First-principles data

| Compound | Space group | System | Functional | Result | expt. |
|---|---|---|---|---|---|
| AgCu2AlS4 | I-42m | - | PET-OMat-S (machine-learned potential) | E_f -0.44 eV atom⁻¹ | - |
| orthorhombic PbS (lead sulfide) | Pnma, No. 62 | - | HSE06+D3 | E_f -0.59 eV atom⁻¹ | PbS (Fm-3m): formation enthalpy = -100.4 kJ/mol (298 K) |
| trigonal GaAl2P2As | P3m1, No. 156 | - | rSCAN | cell volume per atom 21.3 Å^3/atom | - |
| SrRu2Zn2C | P4/mmm | - | r2SCAN | ε_1 at 633 nm 8.5; absorptive part ε_2 of the complex permittivity for 633 nm light 15 | - |
| rhombohedral NbBSe | R-3m, No. 166 | neutral V_B, 24 atoms per supercell | r²SCAN+D3(BJ) | D(E) averaged from about 0.4 eV below to about 0.4 eV above E_F 0.282 states/eV per atom | - |
| monoclinic Sc5Ni2 | C2/c, No. 15 | - | r2SCAN | free-carrier plasma frequency 1.76 eV; √⟨v_F²⟩ 1.39 ×10⁵ m/s; resistivity–mean free path product (ρλ) 24.1 ×10⁻¹⁶ Ω m²; plasma frequency along the direction where it is lowest 1.48 eV; ħω_p (max) 1.96 eV; product of bulk resistivity and mean free path (ρ_0λ) along the optimal axis 20.5 ×10⁻¹⁶ Ω m² | - |
| Ca3Mg2Sb4 | C2/m | - | r²SCAN+rVV10 | ε_1 at 633 nm 14; absorptive part ε_2 of the complex permittivity for 633 nm light 4.2 | - |
| trigonal YAlTeO6 | P-31c, No. 163 | - | r2SCAN | convex hull distance ΔE_hull 0.0 meV/atom; E_coh 5.60 eV atom⁻¹; density 5.28 g cm⁻³; formation energy E_f calculated with spin–orbit coupling (SOC) -2.588 eV atom⁻¹ | - |
| monoclinic KSnF5 | C2/c, No. 15 | - | r²SCAN shifted to the HSE06 gap | static index of refraction (electronic only) 1.36; ε_∞ 1.84; index of refraction at 589 nm 1.36; zero-frequency electronic birefringence Δn(0) 0.015; birefringence at 589 nm 0.015; Abbe no. 85 | - |
| tetragonal AgBSe2 | I-42d, No. 122 | - | r²SCANh, of the electrons alone, at long wavelengths | refractive index anisotropy (Δn) 0.123; refractive index n 2.748 | - |
| monoclinic Sr2VWO6 | C2/m, No. 12 | - | r²SCAN+U | calculated electronic band gap 0.90 eV | - |
| ScTiGa | P4/nmm | - | r2SCAN | electronic DOS at the Fermi energy 0.60 per eV per atom | - |